Y4CO2N [I4/mmm] | DFT-r2SCAN | plasma frequency: 4.10 eV | rms Fermi velocity: 7.35 ×10⁵ m/s | resistivity times mean free path: 21.5 ×10⁻¹⁶ Ω m² | lowest plasma frequency: 3.93 eV | highest plasma frequency: 4.19 eV | resistivity times mean free path along best axis: 20.3 ×10⁻¹⁶ Ω m²
monoclinic MgCa8Sr4 [C2/m, No. 12] | DFT-r2SCAN | plasma frequency: 2.71 eV | rms Fermi velocity: 3.44 ×10⁵ m/s | resistivity times mean free path: 25.0 ×10⁻¹⁶ Ω m² | lowest plasma frequency: 2.57 eV | highest plasma frequency: 2.80 eV | resistivity times mean free path along best axis: 22.9 ×10⁻¹⁶ Ω m²
tetragonal Al9Cu2Ba [I41/amd, No. 141] | DFT-r2SCAN | plasma frequency: 4.43 eV | rms Fermi velocity: 6.24 ×10⁵ m/s | resistivity times mean free path: 16.9 ×10⁻¹⁶ Ω m² | lowest plasma frequency: 3.92 eV | highest plasma frequency: 5.31 eV | resistivity times mean free path along best axis: 12.5 ×10⁻¹⁶ Ω m²
orthorhombic Ga2Zn4Y [Cmmm, No. 65] | DFT-r2SCAN | plasma frequency: 5.96 eV | rms Fermi velocity: 9.20 ×10⁵ m/s | resistivity times mean free path: 13.5 ×10⁻¹⁶ Ω m² | lowest plasma frequency: 5.85 eV | highest plasma frequency: 6.09 eV | resistivity times mean free path along best axis: 12.8 ×10⁻¹⁶ Ω m²